ScZrPtGa (No. 38)
functional: DFT-r2SCAN
spectral width of the hyperbolic regime: 0.00 eV
interband ε2 averaged over 800–2500 nm: 37

film of pentatungsten trisilicide (100) on potassium hexachlorostannate (100)
functional: r²SCAN+rVV10
remark: this method failed a lab check: work of separation
work of separation: 0.40 J/m2

Ac2MgRuO6 (No. 225)
functional: DFT-r2SCAN
hull distance: 0.0 meV/atom
cohesive energy Ec: 6.07 eV atom⁻¹
density: 8.84 g cm⁻³
formation energy with SOC: -2.855 eV atom⁻¹

BaAl2 (No. 12)
functional: DFT-r2SCAN
volume per atom: 29.1 A^3/atom

MgZnSn2As4 (I-4), holes
functional: HSE06 + SOC
maximum PF/τ at 300 K with a Seebeck coefficient of at least 100 μV/K in magnitude: 6.1 ×10¹⁰ W/(m K² s)
maximum PF/τ at 600 K with a Seebeck coefficient of at least 100 μV/K in magnitude: 26 ×10¹⁰ W/(m K² s)

MnAu4Mg3 (No. 139), +2.25% biaxial strain parallel to (001)
functional: SevenNet-0 (machine-learned potential)
volume per atom: 17.7 A^3/atom

Y2NiPtAl4 (No. 38)
functional: DFT-r2SCAN
lightness in the CIE L*a*b* color space: 78
redness (a*): 1
b* value: 2
C* value in CIELAB color space: 2

P63/mmc Nd(0001) on I-42d SiO2(101)
functional: r²SCAN+rVV10
remark: this method failed a lab check: work of separation
work of separation: 1.73 J/m2

Fr3RhF7 (No. 127)
functional: DFT-r2SCAN
modulus of the Rh atomic spin moment with SO coupling: 0.57 μB
net spin magnetic moment including spin–orbit interaction: 0.99 μB per formula unit

ZnMnPa2O8 (No. 5)
functional: r²SCAN shifted to the HSE06 gap
refractive index n for 589 nm light polarised at 20° to the c axis: 2.48
RI at 589 nm (along b): 2.48
refractive index at 589 nm in a direction 20° from the a axis: 2.57

YRh6As4 (No. 187)
functional: DFT-r2SCAN
Y-site Vzz: -2.65 ×10²¹ V/m²
quadrupole asymmetry parameter for yttrium: 0.00

Sr2Ta2O7 (No. 12), Cl substituting for O (3-fold site), substituted fraction x = 1/21
functional: optB86b-vdW
remark: doubtful: differences from other cells or methods may come from unequal k-meshes, smearings or other settings
maximum local spin moment: 0.459 μB

Ge2Bi2S2Te3 (No. 160), +1.6% biaxial strain parallel to (0001)
functional: r²SCAN+rVV10
lattice constant a: 4.196 Å
unit-cell edge length c: 50.82 Å
density: 6.493 g cm⁻³
average nearest-neighbor distance ⟨dNN⟩: 2.843 Å
minimum first-shell distance around S: 2.590 Å
distance from sulfur to the furthest atom in its first coordination sphere: 2.734 Å

CaRh2Si (P63/mmc), (11-24) surface
functional: DFT-r2SCAN
E_vac − EF: 3.68 eV

SrYAuSe3 (Cmcm)
functional: r²SCAN+rVV10
E(VB) − E(VB−1): 0.02 eV

C14H12Br2O6Zn (C2/c)
functional: r²SCAN+rVV10
conduction-band effective mass: 3.90 m_e

ZnC4N6 (No. 62)
functional: r²SCAN+rVV10
hull distance: 293 meV/atom
cohesive energy Ec: 5.36 eV atom⁻¹
density: 1.99 g cm⁻³

TiSi2O6 (No. 96)
functional: DFT-HSE06
volume per atom: 15.4 A^3/atom

HfZrZnN (No. 63)
functional: DFT-r2SCAN
DOS at EF with SOC: 0.42 per eV per atom
binding energy per atom relative to free atoms (SOC included): 5.57 eV atom⁻¹

Y3PdAl3Si2 (No. 189)
functional: DFT-r2SCAN
compression modulus: 100 GPa

P4mm BaTiO3(100) on R-3m NaTmS2(10-14)
functional: r²SCAN+rVV10 with HSE06 band edges
remark: 4f levels left out
hole barrier from BaTiO3 into NaTmS2: -1.80 eV
electron barrier from NaTmS2 into BaTiO3: -1.68 eV

non-crystalline Mg-doped SiO2 (15 cation % Mg)
functional: r²SCAN+rVV10
remark: a learned potential made the glass
Cahill-Watson-Pohl minimum thermal conductivity at T = 300 K: 1.0 W/(m·K)
high-temperature minimum thermal conductivity (Cahill model): 1.2 W/(m·K)
longitudinal sound velocity: 5.87 km s⁻¹
shear wave velocity: 3.47 km s⁻¹

AlAsSb (Sb fraction 0.875)/indium arsenide interface, (001) orientation, at the in-plane lattice constant of InAs
functional: HSE06 + SOC
electron barrier from AlAs0.125Sb0.875 into InAs: -1.355 eV
hole barrier from AlAs0.125Sb0.875 into InAs: 0.158 eV
calculated energy gap of AlAs0.125Sb0.875: 1.497 eV
calculated energy gap of InAs: 0.300 eV

Rb3SbO4 (Imm2), on the lattice of Cs3SbO4
functional: DFT-r2SCAN
calculated Eg^dir: 2.911 eV